DFT results

PBEsol gives ScZr8 [#139] a conventional cell volume (Z = 2) of 400.7 Å³.